Computed values

Calculations on La3Mg7In2 (R-3m) with r2SCAN yield an occupation n_5d per La atom of 2.6, a mean energy of the filled lanthanum 5d states measured from the Fermi level of -1.15 eV, an occupation n_4f per La atom of 0.1, a mean energy of the filled lanthanum 4f states measured from the Fermi level of -0.78 eV, an occupation n_5s per In atom of 1.5 and a mean energy of the filled indium 5s states measured from the Fermi level of -5.44 eV.
Calculations on MgFeAl₆Si₂O₁₂(BO₃)₂ (#26) with r2SCAN+U yield an occupation n_3d per Fe atom of 6.2, a centre of gravity of the occupied Fe 3d states with respect to the top of the valence band of -3.17 eV, an occupation n_3p per Al atom of 0.7, a centre of gravity of the occupied Al 3p states with respect to the top of the valence band of -6.08 eV, an occupation n_3p per Si atom of 0.9 and a centre of gravity of the occupied Si 3p states with respect to the top of the valence band of -6.25 eV.
Calculations on Y₄Ga₂Si₅ (#10) with r2SCAN yield an occupation n_3p per Si atom of 2.8 and a mean energy of the filled silicon 3p states measured from the Fermi level of -3.23 eV.
Calculations on IrGa (#198) with r2SCAN yield an occupation n_5d per Ir atom of 8.0, a mean energy of the filled iridium 5d states measured from the Fermi level of -3.10 eV, an occupation n_4s per Ga atom of 1.0, a mean energy of the filled gallium 4s states measured from the Fermi level of -7.68 eV, an occupation n_4p per Ga atom of 2.1 and a mean energy of the filled gallium 4p states measured from the Fermi level of -4.77 eV.
With r2SCAN, we obtain for TaNb₆Sb (#38) an occupation n_5d per Ta atom of 3.9, a mean energy of the filled tantalum 5d states measured from the Fermi level of -1.71 eV, an occupation n_4d per Nb atom of 4.3, a mean energy of the filled niobium 4d states measured from the Fermi level of -1.82 eV, an occupation n_5s per Sb atom of 1.4 and a mean energy of the filled antimony 5s states measured from the Fermi level of -10.81 eV.
With r2SCAN, we obtain for La2Pd3Zn4Ga (P-4m2) an occupation n_5d per La atom of 2.2, a mean energy of the filled lanthanum 5d states measured from the Fermi level of -2.38 eV, an occupation n_4f per La atom of 0.2, a mean energy of the filled lanthanum 4f states measured from the Fermi level of -1.72 eV, an occupation n_4d per Pd atom of 9.5 and a mean energy of the filled palladium 4d states measured from the Fermi level of -3.23 eV.
With r2SCAN, we obtain for ScZrCu₁₀ (#47) an occupation n_3d per Sc atom of 1.8, a mean energy of the filled scandium 3d states measured from the Fermi level of -2.37 eV, an occupation n_4d per Zr atom of 3.2, a mean energy of the filled zirconium 4d states measured from the Fermi level of -2.41 eV, an occupation n_3d per Cu atom of 9.7 and a mean energy of the filled copper 3d states measured from the Fermi level of -3.29 eV.
With r2SCAN, we obtain for RuPd₂Pt (#99) an occupation n_4d per Ru atom of 7.1, a mean energy of the filled ruthenium 4d states measured from the Fermi level of -3.08 eV, an occupation n_4d per Pd atom of 9.2, a mean energy of the filled palladium 4d states measured from the Fermi level of -2.94 eV, an occupation n_5d per Pt atom of 8.8 and a mean energy of the filled platinum 5d states measured from the Fermi level of -3.93 eV.
Calculations on DyRu₂SiC (#63) with r2SCAN yield an occupation n_5d per Dy atom of 2.1, an occupation n_4d per Ru atom of 7.3, a mean energy of the filled ruthenium 4d states measured from the Fermi level of -3.05 eV, an occupation n_3p per Si atom of 2.8, a mean energy of the filled silicon 3p states measured from the Fermi level of -3.74 eV and an occupation n_2p per C atom of 3.0.
With r2SCAN+rVV10, we obtain for K2TlUTe4 (P2/m) an occupation n_3p per K atom of 6.0, a mean energy of the filled potassium 3p states measured from the Fermi level of -14.07 eV, an occupation n_6s per Tl atom of 1.7, a mean energy of the filled thallium 6s states measured from the Fermi level of -4.68 eV, an occupation n_6p per Tl atom of 1.3 and an occupation n_6d per U atom of 2.5.
Calculations on Ca₃Ag₇Ga₄ (#12) with r2SCAN yield an occupation n_4d per Ag atom of 9.8, a mean energy of the filled silver 4d states measured from the Fermi level of -5.15 eV, an occupation n_4s per Ga atom of 1.5, a mean energy of the filled gallium 4s states measured from the Fermi level of -6.33 eV, an occupation n_4p per Ga atom of 2.8 and a mean energy of the filled gallium 4p states measured from the Fermi level of -2.39 eV.
With r2SCAN, we obtain for Co2Ge3 (C2/c) an occupation n_3d per Co atom of 8.0, a mean energy of the filled cobalt 3d states measured from the Fermi level of -2.14 eV, an occupation n_4s per Ge atom of 1.5, a mean energy of the filled germanium 4s states measured from the Fermi level of -8.80 eV, an occupation n_4p per Ge atom of 2.6 and a mean energy of the filled germanium 4p states measured from the Fermi level of -3.85 eV.